| Crystal | Symmetry | Theory | Remark | Total spin moment per formula unit [μB] |
|---|---|---|---|---|
| Fe12Pd3Pt | Im-3m | DFT-r2SCAN | another spin order may be lower | 36.92 |